Br$_2$Ca$_3$Ge (space group Immm)
functional: r²SCAN
electronic permittivity: 7.72